Computed values

[r2SCAN+rVV10] orthorhombic Na3BaCa2BiSb2 (space group Amm2, orthorhombic): volume = 31.0 Å3/atom
[CHGNet 0.3.0 (machine-learned potential)] monoclinic Cu4Hg2SiGeS8 (space group Pm, monoclinic), uniaxially strained by -0.5% along [100] (remark: without LO-TO splitting): highest optical phonon frequency at Γ = 359 cm-1
[r2SCAN+rVV10] rhombohedral YInS2 (space group R3m, rhombohedral): first-neighbor distance r(Y–S) = 2.72 Å, first-neighbor distance r(In–S) = 3.11 Å
[r2SCAN+U] MnSO4 (space group Cmcm): net magnetisation per magnetic atom with non-collinear spins allowed = 0.00 μ_B
[DFT (PBEsol)] zinc blende BeSe (space group F-43m, cubic), -1% (111) biaxial strain: harmonic average of the effective mass of holes over crystal directions = 0.353 m_0, strain energy per atom = 2.136 meV per atom, direction-averaged in-plane stress σip (positive for tension) = -1.966 GPa
[DFT (r2SCAN)] tetragonal Ti4Co5Zn (space group P4/mmm, tetragonal): electric field gradient Vzz at Zn = -2.07 ×10²¹ V/m², η of the EFG at Zn = 0.00, modulus of the zinc nuclear quadrupole coupling e²Qq/h = 6.11 MHz, max. NQR freq. (Zn) = 1.83 MHz
[BLYP] Cu2ZnSiS2Se2 (space group Fmm2): volume = 21.4 Å3/atom
[DFT (r2SCAN)] orthorhombic CdSbS2Cl (space group Pnma, orthorhombic): E_form = -0.74 eV per atom
[DFT (r2SCAN)] monoclinic LaBS3 (space group P21/m, monoclinic), absolute temperature 300 K: median vg (heat carriers, lowest-κ direction) = 1.3 km/s, median τ of heat-carrying phonons along the direction of lowest κ = 4.6 ps
[DFT (r2SCAN)] orthorhombic NiZn2 (space group Pnma, orthorhombic): electric field gradient Vzz at Ni = -1.82 ×10²¹ V/m², η of the EFG at Ni = 0.21, modulus of the nickel nuclear quadrupole coupling e²Qq/h = 7.15 MHz, max. NQR freq. (Ni) = 3.60 MHz
[HISS] Ti3VSi8 (space group C2), Al substituting for Si (site 5 of 6), 1 in 24: DOS within ~0.4 eV of EF = 0.198 states/eV per atom
[HSE06+D3] triclinic C5H6N2O4 (space group P-1, triclinic), +2% (010) biaxial strain: lattice constant a = 3.724 Å, lattice parameter b = 9.727 Å, c = 10.39 Å, D_calc = 1.589 g/cm^3, average distance from each atom to its closest neighbor = 1.105 Å, minimum distance from O to its nearest neighbors = 0.989 Å
[hybrid DFT (HSE06)] PuHSe (space group P-6m2): theoretical smallest direct gap = 1.29 eV
[DFT (r2SCAN)] orthorhombic Y2IrAgAl4 (space group Amm2, orthorhombic): C11 = 149 GPa, C12 = 92.0 GPa, C13 = 38.4 GPa, C22 = 192 GPa, C23 = 67.2 GPa, C33 = 150 GPa
[DFT (r2SCAN)] tetragonal BaMn2Ge2 (space group I4/mmm, tetragonal): bulk modulus B = 58 GPa
[r2SCAN+rVV10] glassy Al0.51Ca0.49O1.25 (remark: a learned potential made the glass): average Born effective charge of Al = 2.49 e, average Born effective charge of Ca = 2.31 e, average Born effective charge of O = -1.91 e